Simulation summary

Calculations on KMgCrBr6 (space group P-31c, no. 163) with r2SCAN+U+rVV10 yield a density-of-states mass of conduction electrons of 14 m0, a CB effective density of states at 300 K of 1.4e+21 cm^-3, an energy offset of the next same-spin conduction band of 0.00 eV, an opposite-spin CB edge relative to the overall CB minimum of 1.54 eV, a hole effective mass of 9.2 m0 and a valence-band density-of-states effective mass of 9.2 m0.
With DFT (r2SCAN), we obtain for TbRhIn5 (space group P4/mmm) an electronic density of states at the Fermi level N(EF) of 0.29 per eV per atom.
Calculations on YbAuSn (space group Imm2) with DFT (r2SCAN) yield an ε2^inter(0.5 eV) of 29, an ε2^inter(0.75 eV) of 53, an ε2^inter(1 eV) of 25, an ε2^inter(1.25 eV) of 28, an ε2^inter(1.5 eV) of 31 and an ε2^inter(2 eV) of 20.
With DFT (r2SCAN), we obtain for YSc2MgN (space group P4/mmm) a L* value of 73, an a* (CIELAB colour) of -1, a CIE 1976 b* coordinate of 2 and a CIELAB chroma C* of 2.
Calculations on Rh(111) on Sr-ended SrHfO3(101) (orthorhombic perovskite structure) with r2SCAN+rVV10 (remark: this method failed a lab check: a work of adhesion's change between two substrates) yield a work of separation of 1.14 J/m², a work of adhesion (limited to the metal's work of cohesion) of 1.14 J/m² and a Young's contact angle of 125 degrees.
With DFT (r2SCAN), we obtain for Y2Fe5C4 (space group Fmmm, no. 69) an average interband dielectric loss factor ε″ over the 800–2500 nm band of 27.
With HSE06 + spin-orbit coupling, we obtain for electrons in WO3 (space group P4/nmm) a max. power factor/τ (T = 300 K) of 14 ×10¹⁰ W/(m K² s), a max. power factor/τ (T = 600 K) of 28 ×10¹⁰ W/(m K² s) and a max. power factor/τ (T = 900 K) of 41 ×10¹⁰ W/(m K² s).
Calculations on NiCo2FeSe6 (space group R3, no. 146) with r2SCAN + spin-orbit coupling yield a Fe orbital moment for magnetization along the c axis of 0.072 Bohr magnetons, a local orbital moment on Ni for spin quantisation along the a axis of 0.028 Bohr magnetons and a local orbital moment on Fe for spin quantisation along the a axis of 0.059 Bohr magnetons.
Calculations on Ba2Pt2Al (space group R-3m, no. 166) with r2SCAN+rVV10 yield a spectral position of the reflectivity minimum of 550 nm and a reflectivity at the dip wavelength of 41 %.
Calculations on Sr2ZnMoO6 (space group P21/c, no. 14) with DFT (r2SCAN) yield an elastic shear modulus of 60 GPa and an E-modulus of 159 GPa.
Calculations on the (10-11) surface of Ca2Rh3Ge (space group R-3m) with DFT (r2SCAN) yield a surface energy σ of 1.33 J/m².
With r2SCAN+rVV10 with HSE06 band edges, we obtain for V3Sb (110)/ScAlO3 (100) (remark: this method failed a lab check: a barrier's change between two metals on one substrate) an n-type Schottky barrier of 2.20 eV and a p-type Schottky barrier of 4.34 eV.
With optB86b-vdW, we obtain for Td-WTe2 a volume per atom of 26.0 Å^3/atom.
With DFT (r2SCAN), we obtain for the 121Sb Mössbauer effect in Sc6SbS4 (space group Cmcm, no. 63) a Sb Mössbauer shift δ (w.r.t. InSb) of 1.70 mm/s, an antimony nuclear quadrupole coupling e²Qq of 5.17 mm/s, a Vzz(Sb) of -11.8 ×10²¹ V/m² and an antimony electric field gradient (EFG) asymmetry parameter of 0.84.
Calculations on Sr2SnS3F2 (space group Pnma, no. 62) (at the r2SCAN geometry) with G₀W₀@PBE yield a calculated direct band gap of 3.67 eV.
Calculations on ZrPtGe (space group F-43m, no. 216) with DFT (r2SCAN) yield an elastic stiffness constant C11 of 225 GPa, an elastic stiffness constant C12 of 124 GPa and an elastic stiffness constant C44 of 80.4 GPa.
Calculations on MnBC5O5Cl2 (space group Fdd2, no. 43) with hybrid DFT (HSE06) yield a calculated direct band gap of 4.96 eV and a calculated Eg (with SOC) of 4.95 eV.
Calculations on Ti2V2C3 (space group C2/m) with DFT (r2SCAN) yield an elastic stiffness constant C11 of 388 GPa, an elastic stiffness constant C12 of 113 GPa, an elastic stiffness constant C13 of 137 GPa, an elastic stiffness constant C22 of 449 GPa, an elastic stiffness constant C23 of 87.2 GPa and an elastic stiffness constant C33 of 427 GPa.
Calculations on electrons in Ca2AuN (space group Cmcm) with r2SCAN + spin-orbit coupling (remark: The undoped crystal's own electrons and holes change the coefficient by 10 μV/K or more up to 10²⁰ per cm³ at 300 K, up to 10²⁰ at 600 K and up to 10²¹ at 900 K, and the second set's often at heavier doping and lower temperature too. Those values, of which some even have their sign reversed, hang on the overlap, and on giving electrons and holes the same relaxation time. r2SCAN can close a real gap. HSE06 gives these bands no gap) yield a thermopower S with 1e+18 carriers/cm³ at 600 K of 2 uV/K, a thermopower S with 1e+20 carriers/cm³ at 600 K of -27 uV/K and a thermopower S with 1e+21 carriers/cm³ at 600 K of -44 uV/K.
With DFT (r2SCAN), we obtain for Al2AsP (space group I-42d) (at 600 K) a lattice thermal conductivity along the a axis within a single 100 nm grain of 8.7 W/m·K, a phonon thermal conductivity in the b direction inside one 100 nm grain of 8.7 W/m·K and a c-axis κph within one 100 nm crystallite of 8.2 W/m·K.
Calculations on CuZn2AlSi2O8 (space group R3, no. 146) with hybrid DFT (HSE06) yield a calculated band gap of 2.42 eV.
With HISS+SOC, we obtain for BiSb3STe5 (space group Pm, no. 6) (+2.4% strain along the [001] axis, no transverse cell relaxation) a calculated minimum direct energy gap of 0.215 eV.
Calculations on Sc2(NH2)F5 (space group C2) with DFT (r2SCAN) yield a volume per atom of 12.3 Å^3/atom.
Calculations on Y3GeTe2 (space group C2/c, no. 15) with r2SCAN+rVV10 yield a width of the hyperbolic frequency range of 0.00 eV and an average interband dielectric loss factor ε″ over the 800–2500 nm band of 3.4.
With HLE17, we obtain for the (11-20) surface of Ga4NP2As (space group P3m1) (3.7 Å film) a calculated minimum direct energy gap of 2.893 eV.
With WC, we obtain for YLuN2 (space group P-3m1, no. 164) ((0001)-plane biaxial strain: -1.2%) a volume per atom of 13.5 Å^3/atom.
Calculations on Cu3(AsO4)2 (space group P-1, no. 2) (at a temperature of 600 K) with DFT (r2SCAN) yield a κph ∥ a of 3.8 W/m·K, a phonon thermal conductivity along b of 2.0 W/m·K and a κL,c of 3.5 W/m·K.
With DFT (r2SCAN), we obtain for LiGaGeO4 (space group R-3, no. 148) (at a temperature of 300 K) a phonon frequency below which 50% of the heat is carried for a grain size of 100 nm of 61 cm^-1 and a phonon frequency below which 90% of the heat is carried for a grain size of 100 nm of 184 cm^-1.
With r2SCANh, we obtain for Hg4TeS3 (space group Pmn21, no. 31) a calculated band gap of 0.22 eV.
Calculations on W12Si23Bi4As (space group P4/nmm, no. 129) (gap: HSE06, wavelength: 365, period: 100, width: 30, height: 100) with r2SCAN, with independent particles yield a 365 nm refractive index (RI) of the film of 3.87 and a film extinction coefficient at 365 nm of 2.38.
Calculations on MgTi2Ni3 (space group P4/mmm, no. 123) with DFT (r2SCAN) yield a bulk modulus K of 120 GPa.
Calculations on the (0001) surface of Sr5Bi2Te2S6 (space group P-3m1) (ending in Te over Bi, from the bulk band edges) with r2SCAN+rVV10 yield a surface EA of 4.07 eV.